La₂Sn₃Bi₃ (Pmmm, No. 47) was studied in r2SCAN+rVV10, where its shear modulus equals 17.0 GPa, its Young's modulus E equals 46.5 GPa, its Poisson's ratio equals 0.37, its ρ_calc equals 8.98 g/cm^3, its bulk modulus B equals 58.2 GPa and its universal elastic anisotropy index equals 1.1.
Within r2SCAN+rVV10, CuIn₂AsTe₂ (I4̄m2, No. 119) is found to have a shear modulus of 23.7 GPa, a Young's modulus E of 62.0 GPa, a Poisson's ratio of 0.31, a ρ_calc of 5.89 g/cm^3, a bulk modulus B of 54.7 GPa and a universal elastic anisotropy index of 0.76.
Gd₃BiO₇ (Cmcm, No. 63) was studied in r2SCAN, where its shear modulus equals 78.3 GPa, its Young's modulus E equals 201 GPa, its Poisson's ratio equals 0.28, its ρ_calc equals 8.35 g/cm^3, its bulk modulus B equals 153 GPa and its universal elastic anisotropy index equals 0.02.
Within r2SCAN, Lu₂ReC₂ (Pnma, No. 62) is found to have a shear modulus of 91.8 GPa, a Young's modulus E of 226 GPa, a Poisson's ratio of 0.23, a ρ_calc of 12.1 g/cm^3, a bulk modulus B of 141 GPa and a universal elastic anisotropy index of 0.25.
Within r2SCAN+U, SrVSiO₅ (C2/c, No. 15) is found to have a shear modulus of 65.5 GPa, a Young's modulus E of 171 GPa, a Poisson's ratio of 0.30, a ρ_calc of 4.31 g/cm^3, a bulk modulus B of 142 GPa and a universal elastic anisotropy index of 2.3.
ScTaNbO₆ (P4₂nm, No. 102) was studied in r2SCAN, where its shear modulus equals 94.7 GPa, its Young's modulus E equals 249 GPa, its Poisson's ratio equals 0.31, its ρ_calc equals 6.44 g/cm^3, its bulk modulus B equals 222 GPa and its universal elastic anisotropy index equals 1.4.
Within r2SCAN, ScCo₃C (Pm3̄m, No. 221) is found to have a shear modulus of 91.6 GPa, a Young's modulus E of 234 GPa, a Poisson's ratio of 0.28, a ρ_calc of 6.90 g/cm^3, a bulk modulus B of 174 GPa and a universal elastic anisotropy index of 0.65.
YNi₂GeP (I4mm, No. 107) was studied in r2SCAN, where its shear modulus equals 74.5 GPa, its Young's modulus E equals 190 GPa, its Poisson's ratio equals 0.28, its ρ_calc equals 6.92 g/cm^3, its bulk modulus B equals 142 GPa and its universal elastic anisotropy index equals 0.26.
manganous nitrate (Pa3̄, No. 205) was studied in r2SCAN+U, where its shear modulus equals 10.3 GPa, its Young's modulus E equals 27.9 GPa, its Poisson's ratio equals 0.36, its ρ_calc equals 2.64 g/cm^3, its bulk modulus B equals 33.7 GPa and its universal elastic anisotropy index equals 2.5. In experiments on Mn(NO3)2 (orthorhombic), the density is 2.2 g/cm³ (298 K).
Ta5Ge3B (P63/mcm) was studied in r2SCAN, where its shear modulus equals 123 GPa and its Young's modulus E equals 311 GPa.
Gd2Zn6Ge3 (P-62m) was studied in r2SCAN, where its shear modulus equals 57.4 GPa, its Young's modulus E equals 141 GPa, its Poisson's ratio equals 0.23, its ρ_calc equals 7.76 g/cm^3, its bulk modulus B equals 87.5 GPa and its universal elastic anisotropy index equals 0.00.
Sc₃CuAu₂In₃ (P6̄2m, No. 189) was studied in r2SCAN, where its shear modulus equals 57.5 GPa, its Young's modulus E equals 145 GPa, its Poisson's ratio equals 0.26, its ρ_calc equals 8.83 g/cm^3, its bulk modulus B equals 101 GPa and its universal elastic anisotropy index equals 0.45.
Within r2SCAN+rVV10, Cs₂KYAs₂ (Ibam, No. 72) is found to have a shear modulus of 8.5 GPa, a Young's modulus E of 22.1 GPa, a Poisson's ratio of 0.31, a ρ_calc of 3.94 g/cm^3, a bulk modulus B of 18.9 GPa and a universal elastic anisotropy index of 1.5.
Within r2SCAN, V₂IrB₂ (Pnnm, No. 58) is found to have a shear modulus of 153 GPa, a Young's modulus E of 393 GPa, a Poisson's ratio of 0.28, a ρ_calc of 10.4 g/cm^3, a bulk modulus B of 291 GPa and a universal elastic anisotropy index of 2.1.
Co₂NiAl₄ (R3̄m, No. 166) was studied in r2SCAN, where its shear modulus equals 101 GPa, its Young's modulus E equals 249 GPa, its Poisson's ratio equals 0.24, its ρ_calc equals 5.31 g/cm^3, its bulk modulus B equals 159 GPa and its universal elastic anisotropy index equals 0.02.
MgZn₄Ga₂ (P1̄, No. 2) was studied in r2SCAN, where its shear modulus equals 21.3 GPa, its Young's modulus E equals 57.1 GPa, its Poisson's ratio equals 0.34, its ρ_calc equals 6.14 g/cm^3, its bulk modulus B equals 54.6 GPa and its universal elastic anisotropy index equals 3.1.
Within r2SCAN, Ti₄Fe₃Ru (P4/mmm, No. 123) is found to have a shear modulus of 115 GPa, a Young's modulus E of 293 GPa, a Poisson's ratio of 0.27, a ρ_calc of 7.26 g/cm^3, a bulk modulus B of 211 GPa and a universal elastic anisotropy index of 0.42.
Within r2SCAN, YAuZn₁₁ (C2/m, No. 12) is found to have a shear modulus of 52.8 GPa, a Young's modulus E of 135 GPa, a Poisson's ratio of 0.27, a ρ_calc of 8.28 g/cm^3, a bulk modulus B of 99.3 GPa and a universal elastic anisotropy index of 0.23.
Within r2SCAN, RbSc₂F₇ (Cmmm, No. 65) is found to have a shear modulus of 43 GPa and a Young's modulus E of 110 GPa.
Sc₅Ir₄Zn (P4/mmm, No. 123) was studied in r2SCAN, where its shear modulus equals 78.6 GPa, its Young's modulus E equals 200 GPa, its Poisson's ratio equals 0.27, its ρ_calc equals 10.4 g/cm^3, its bulk modulus B equals 148 GPa and its universal elastic anisotropy index equals 0.09.
cubic SrF2 (Fm-3m) was studied in r2SCAN, where its shear modulus equals 35.6 GPa, its Young's modulus E equals 92.0 GPa, its Poisson's ratio equals 0.29, its ρ_calc equals 4.30 g/cm^3, its bulk modulus B equals 74.4 GPa and its universal elastic anisotropy index equals 0.04. Experiment gives it a shear modulus of 34.9 GPa (260 K, Hill average of single-crystal elastic constants), a Young's modulus of 85 GPa (single crystal), a Poisson's ratio of 0.29 (cubic, polycrystal, 293 K), a density of 4.286 g/cm³ (260 K) and a bulk modulus of 74.5 GPa (fluorite, low-temperature limit).
TiGeO₄ (I4₁md, No. 109) was studied in r2SCAN+rVV10, where its shear modulus equals 128 GPa and its Young's modulus E equals 328 GPa.
Within r2SCAN, VMnB₂ (Amm2, No. 38) is found to have a shear modulus of 208 GPa, a Young's modulus E of 480 GPa, a Poisson's ratio of 0.15, a ρ_calc of 6.02 g/cm^3, a bulk modulus B of 230 GPa and a universal elastic anisotropy index of 0.09.
Within r2SCAN+rVV10, alpha-MgCl2 (R-3m) is found to have a shear modulus of 14 GPa and a Young's modulus E of 35 GPa.